Computed values

Fe<sub>2</sub>O<sub>3</sub>(10-11)/InTaO<sub>4</sub>(010) heterostructure | r2SCAN+rVV10 with HSE06 band edges | valence band offset E<sub>v</sub>(Fe<sub>2</sub>O<sub>3</sub>) − E<sub>v</sub>(InTaO<sub>4</sub>): 1.06 eV | conduction band offset E<sub>c</sub>(Fe<sub>2</sub>O<sub>3</sub>) − E<sub>c</sub>(InTaO<sub>4</sub>): -0.861 eV
Na<sub>4</sub>YSc<sub>3</sub>Se<sub>8</sub> (#166) | r²SCAN | Y 4d PDOS per atom integrated over occupied states: 1.8 | Sc 3d PDOS per atom integrated over occupied states: 1.6 | Se 4p PDOS per atom integrated over occupied states: 4.9 | DOS-weighted average of E − E<sub>VBM</sub> over occupied Se 4p states: -1.96 eV
Rb<sub>2</sub>AgPbCl<sub>6</sub> (#14) | r2SCAN+rVV10 | Ag 4d PDOS at E<sub>F</sub> (states/eV/Ag atom): 0.30 | Pb 6s PDOS at E<sub>F</sub> (states/eV/Pb atom): 0.28 | Pb 6p PDOS at E<sub>F</sub> (states/eV/Pb atom): 0.031 | Cl 3p PDOS at E<sub>F</sub> (states/eV/Cl atom): 0.16
C<sub>2</sub>H<sub>10</sub>ClN<sub>2</sub>O<sub>2</sub>P (#4) | r2SCAN + spin-orbit coupling | spin-splitting energy ΔE (VB): 9 meV | conduction-band spin splitting Δ<sub>c</sub>: 0.00 meV
La<sub>3</sub>Pt<sub>4</sub>Al<sub>2</sub> (#12) | r²SCAN | imaginary dielectric function ε<sub>2</sub> (interband only) at 0.5 eV: 72 | imaginary dielectric function ε<sub>2</sub> (interband only) at 0.75 eV: 53 | imaginary dielectric function ε<sub>2</sub> (interband only) at 1 eV: 37 | imaginary dielectric function ε<sub>2</sub> (interband only) at 1.25 eV: 24 | imaginary dielectric function ε<sub>2</sub> (interband only) at 1.5 eV: 21 | imaginary dielectric function ε<sub>2</sub> (interband only) at 2 eV: 14
Ta<sub>4</sub>FeP (#124) | r²SCAN (remark: the magnetic order is undecided) | largest site-resolved magnetic moment: 1.39 μB | saturation magnetization: 0.00 T | unsigned degree of spin polarisation at E<sub>F</sub>: 0.00 % | min(E<sub>non</sub>-FM) − E<sub>FM</sub>: -2 meV per magnetic atom
MgPt<sub>3</sub>Ga<sub>2</sub> (#191) | r²SCAN | Pt 5d PDOS at E<sub>F</sub> (states/eV/Pt atom): 0.14 | Ga 4s PDOS at E<sub>F</sub> (states/eV/Ga atom): 0.042 | Ga 4p PDOS at E<sub>F</sub> (states/eV/Ga atom): 0.29
Mg<sub>6</sub>Y<sub>2</sub>Zr (#191), neutral Zr<sub>Y</sub>, calculated in a cell of 27 atoms | MS-B86bl | mean density of states in a window of roughly ±0.4 eV centred on E<sub>F</sub>: 0.833 states/eV per atom